DFT results

| formula | space group | functional | result |
|---|---|---|---|
| As<sub>2</sub>Ga<sub>3</sub>P | P3m1 | PBE | cell volume V (Z = 1) 136.3 Å³ |
| CuS<sub>10</sub>Ti<sub>5</sub> | P-1 | r2SCAN | volume of the unit cell (Z = 1) 295.2 Å³ |
| Ca<sub>3</sub>EuO<sub>4</sub> | Pm-3m | r2SCAN | unit cell volume (Z = 1) 115.8 Å³ |
| Ag2TeSeS2 | Cc | HSEsol | cell volume V 563.5 Å³; number of formula units Z 4 |
| Cu<sub>2</sub>PtTi | P4/mmm | HSE06 | volume of the unit cell 55.53 Å³; number of formula units Z 1; volume per atom 13.88 Å³ |
| AlIn<sub>3</sub>Sb<sub>4</sub> | P-4m2 | PBEsol | conventional cell volume (8 atoms) 265.6 Å³ |
| AlCa<sub>2</sub>Ga<sub>3</sub>Zn<sub>4</sub> | C222 | PBEsol | conventional cell volume 369.0 Å³; number of formula units Z 2 |
| NbPd<sub>2</sub>Pt | I-4m2 | r2SCAN | unit cell volume (8 atoms) 123.0 Å³; volume per atom 15.37 Å³ |
| Ge<sub>2</sub>Pd<sub>4</sub>Si<sub>2</sub>Zr<sub>3</sub> | Immm | r2SCAN | unit-cell volume (22 atoms) 363.7 Å³ |
| niobium(IV) sulfide | P6<sub>3</sub>/mmc | LDA | cell volume V 106.2 Å³; number of formula units Z 2 |
| C<sub>5</sub>Mo<sub>2</sub>NbZr<sub>2</sub> | I4/mmm | PET-MAD-S 1.6 (machine-learned potential) | unit cell volume 230.9 Å³; number of formula units Z 2 |
| lithium cesium tungstate | I-4 | PET-OMat-S (machine-learned potential) | volume of the conventional unit cell 322.9 Å³; number of formula units Z 2; volume per atom 23.06 Å³ |